Calculated properties

* K3Cu3W2S7 in P21, #4, temperature: 300, doping: 20: r2SCAN with spin-orbit coupling transport effective mass of electrons for n = 10²⁰ cm⁻³ at 300 K 0.68 m_e, n-type PF_max (300 K, τ = 10 fs) 9.0 μW/(cm K²), maximum n-type power factor along the best axis at 300 K (τ = 10 fs) 14.3 μW/(cm K²), inertial (conductivity) effective mass at 300 K with 10²⁰ holes/cm³ 1.59 m_e, p-type PF_max (300 K, τ = 10 fs) 16.0 μW/(cm K²), peak thermoelectric power factor (PF) for holes along the most favourable axis at 300 K with a constant relaxation time of 10 fs 49.1 μW/(cm K²)